DFT results

| Compound | Space group | Method | Result |
|---|---|---|---|
| orthorhombic Cu2TiSeTe2 | Cmc21 | r2SCAN meta-GGA | volume of the unit cell (Z = 4) 518.0 Å³ |
| Ca4GdO(BO3)3 | Cm | r²SCAN+D3 | unit cell volume 445.3 Å³; number of atoms in the cell 36 |
| cubic TmIn3 | Pm-3m | DFT (PBE) | unit-cell volume 98.84 Å³; number of atoms in the cell 4 |
| tetragonal MgTaPt2 | P4/mmm | r2SCAN meta-GGA | unit cell volume 63.29 Å³; number of formula units Z 1; volume per atom 15.82 Å³ |
| Hf3Si2N6 | P-3m1 | r2SCAN meta-GGA | unit cell volume (Z = 1) 128.7 Å³ |
| NbMoAs2S4 | P21/m | r2SCAN meta-GGA | cell volume V 332.0 Å³; number of atoms in the cell 16 |
| ZrTi2VSi4 | Pmmm | DFT (PBE) | cell volume 120.7 Å³; number of formula units Z 1 |
| monoclinic Ta15Rh40Ge8 | Cm | revTPSS | conventional cell volume (126 atoms) 1830 Å³ |
| trigonal Ga4NP2Sb | P3m1 | r²SCAN+SOC | unit-cell volume 158.8 Å³; number of atoms in the cell 8 |
| orthorhombic SrCa2O3 | Immm | DFT (PBEsol) | unit cell volume 186.1 Å³; number of atoms in the cell 12; volume per atom 15.51 Å³ |
| cubic BaPt4In | F-43m | r2SCAN meta-GGA | unit cell volume (Z = 4) 474.0 Å³; volume per atom 19.75 Å³ |
| In2BAs3 | P3m1 | PET-OMAD-S (machine-learned potential) | unit-cell volume (6 atoms) 139.3 Å³ |